Calculated properties

Calculations on La<sub>4</sub>Cu<sub>2</sub>O (space group I4/mmm, no. 139) with DFT (r2SCAN) yield an absolute value of eQV_zz/h at the oxygen nucleus of 1.98 MHz and a highest O NQR frequency of 0.593 MHz.
With DFT (r2SCAN), we obtain for NaYbAs2O7 (space group C2) an absolute value of eQV_zz/h at the arsenic nucleus of 98.4 MHz and a highest As NQR frequency of 49.3 MHz.
With DFT (r2SCAN), we obtain for Zr5Sb3S (space group P63/mcm) an absolute value of eQV_zz/h at the sulfur nucleus of 4.60 MHz and a highest S NQR frequency of 2.30 MHz.
Calculations on CaMnFeGe<sub>2</sub> (space group I-4m2, no. 119) with DFT (r2SCAN) yield an absolute value of eQV_zz/h at the manganese nucleus of 5.66 MHz, a highest Mn NQR frequency of 1.70 MHz, an electric field gradient V<sub>zz</sub> at Fe of -3.31 ×10²¹ V/m², an asymmetry parameter η of the Fe EFG tensor of 0.00, an electric field gradient V<sub>zz</sub> at Ge of 8.03 ×10²¹ V/m² and an asymmetry parameter η of the Ge EFG tensor of 0.17.
With DFT (r2SCAN), we obtain for HfNi<sub>7</sub>As<sub>2</sub> (space group I4/mmm, no. 139) an absolute value of eQV_zz/h at the arsenic nucleus of 18.4 MHz and a highest As NQR frequency of 9.19 MHz.
With DFT (r2SCAN), we obtain for ordered Hf<sub>0.5</sub>Zr<sub>0.5</sub>AsTe (space group Imm2, no. 44) an absolute value of eQV_zz/h at the zirconium nucleus of 19.8 MHz, a highest Zr NQR frequency of 5.34 MHz, an electric field gradient V<sub>zz</sub> at As of 21.7 ×10²¹ V/m², an asymmetry parameter η of the As EFG tensor of 0.18, an absolute value of eQV_zz/h at the arsenic nucleus of 163 MHz and a highest As NQR frequency of 82.2 MHz.
Calculations on NiRuSi<sub>2</sub> (space group P2<sub>1</sub>, no. 4) with DFT (r2SCAN) yield an absolute value of eQV_zz/h at the ruthenium nucleus of 19.7 MHz and a highest Ru NQR frequency of 5.54 MHz.
With DFT (r2SCAN), we obtain for La<sub>2</sub>MnAgAs<sub>2</sub>O<sub>2</sub> (space group P-4m2, no. 115) an absolute value of eQV_zz/h at the arsenic nucleus of 44.1 MHz and a highest As NQR frequency of 23.0 MHz.
Calculations on Ba6Se3SCl2 (space group C2/m) with r2SCAN+rVV10 yield an absolute value of eQV_zz/h at the chlorine nucleus of 1.45 MHz and a highest Cl NQR frequency of 0.726 MHz.
With DFT (r2SCAN), we obtain for Th<sub>6</sub>TcIn<sub>2</sub> (space group P-62m, no. 189) an absolute value of eQV_zz/h at the indium nucleus of 245 MHz and a highest In NQR frequency of 40.9 MHz.
Calculations on LaPdPtIn2 (space group P4/nmm) with DFT (r2SCAN) yield an absolute value of eQV_zz/h at the palladium nucleus of 87.5 MHz and a highest Pd NQR frequency of 26.3 MHz.
With DFT (r2SCAN), we obtain for delafossite PrCuO<sub>2</sub> an absolute value of eQV_zz/h at the oxygen nucleus of 3.04 MHz and a highest O NQR frequency of 0.911 MHz.
With DFT (r2SCAN), we obtain for CaLa<sub>2</sub>Cu<sub>2</sub>Zn<sub>2</sub>Si<sub>4</sub> (space group Immm, no. 71) an absolute value of eQV_zz/h at the lanthanum nucleus of 25.9 MHz, a highest La NQR frequency of 5.48 MHz, an electric field gradient V<sub>zz</sub> at Cu of 5.66 ×10²¹ V/m², an asymmetry parameter η of the Cu EFG tensor of 0.45, an absolute value of eQV_zz/h at the copper nucleus of 30.1 MHz and a highest Cu NQR frequency of 15.5 MHz.
Calculations on Ba<sub>2</sub>Cu(AsO<sub>4</sub>)<sub>2</sub> (space group P-1, no. 2) with r2SCAN+U yield an absolute value of eQV_zz/h at the copper nucleus of 42.8 MHz, a highest Cu NQR frequency of 21.4 MHz, an electric field gradient V<sub>zz</sub> at As of -6.55 ×10²¹ V/m², an asymmetry parameter η of the As EFG tensor of 0.57, an absolute value of eQV_zz/h at the arsenic nucleus of 49.2 MHz and a highest As NQR frequency of 25.9 MHz.
Calculations on Zr3InN (space group R-3c) with DFT (r2SCAN) yield an absolute value of eQV_zz/h at the indium nucleus of 72.3 MHz, a highest In NQR frequency of 12.1 MHz, an electric field gradient V<sub>zz</sub> at N of 0.32 ×10²¹ V/m², an asymmetry parameter η of the N EFG tensor of 0.00, an absolute value of eQV_zz/h at the nitrogen nucleus of 0.156 MHz and a highest N NQR frequency of 0.117 MHz.
Calculations on La<sub>6</sub>CoIr<sub>2</sub>Pd (space group R3, no. 146) with DFT (r2SCAN) yield an absolute value of eQV_zz/h at the palladium nucleus of 106 MHz and a highest Pd NQR frequency of 31.7 MHz.
With r2SCAN+rVV10, we obtain for BaGaBi<sub>2</sub> (space group P4/mmm, no. 123) an absolute value of eQV_zz/h at the gallium nucleus of 12.8 MHz, a highest Ga NQR frequency of 6.41 MHz, an electric field gradient V<sub>zz</sub> at Bi of -59.0 ×10²¹ V/m², an asymmetry parameter η of the Bi EFG tensor of 0.95, an absolute value of eQV_zz/h at the bismuth nucleus of 602 MHz and a highest Bi NQR frequency of 92.6 MHz.
Calculations on KUO2S (space group P4mm) with DFT (r2SCAN) yield an absolute value of eQV_zz/h at the oxygen nucleus of 1.39 MHz, a highest O NQR frequency of 0.391 MHz, an electric field gradient V<sub>zz</sub> at S of 4.28 ×10²¹ V/m², an asymmetry parameter η of the S EFG tensor of 0.00, an absolute value of eQV_zz/h at the sulfur nucleus of 7.18 MHz and a highest S NQR frequency of 3.59 MHz.
With DFT (r2SCAN), we obtain for ScPtGaSi (space group Cmc2<sub>1</sub>, no. 36) an absolute value of eQV_zz/h at the gallium nucleus of 10.6 MHz, a highest Ga NQR frequency of 5.54 MHz and an electric field gradient V<sub>zz</sub> at Si of 1.60 ×10²¹ V/m².
With DFT (r2SCAN), we obtain for La<sub>2</sub>Co<sub>2</sub>Ge<sub>2</sub>C (space group C2/m, no. 12) an absolute value of eQV_zz/h at the cobalt nucleus of 37.0 MHz, a highest Co NQR frequency of 7.56 MHz, an electric field gradient V<sub>zz</sub> at Ge of 9.20 ×10²¹ V/m², an asymmetry parameter η of the Ge EFG tensor of 0.13, an absolute value of eQV_zz/h at the germanium nucleus of 43.6 MHz and a highest Ge NQR frequency of 7.26 MHz.
With DFT (r2SCAN), we obtain for CaAl<sub>3</sub>(BO<sub>3</sub>)<sub>4</sub> (space group R32, no. 155) an absolute value of eQV_zz/h at the aluminum nucleus of 4.01 MHz and a highest Al NQR frequency of 1.19 MHz.
With DFT (r2SCAN), we obtain for ScHf<sub>2</sub>TaCo<sub>8</sub> (space group R3m, no. 160) an absolute value of eQV_zz/h at the tantalum nucleus of 411 MHz and a highest Ta NQR frequency of 88.1 MHz.
Calculations on BaPdPtBi<sub>2</sub> (space group P2<sub>1</sub>/m, no. 11) with r2SCAN+rVV10 yield an absolute value of eQV_zz/h at the palladium nucleus of 38.8 MHz and a highest Pd NQR frequency of 10.3 MHz.
Calculations on ordered Sc<sub>3</sub>In<sub>0.5</sub>Ga<sub>0.5</sub> (space group P4/mmm, no. 123) with DFT (r2SCAN) yield an absolute value of eQV_zz/h at the gallium nucleus of 1.98 MHz and a highest Ga NQR frequency of 0.990 MHz.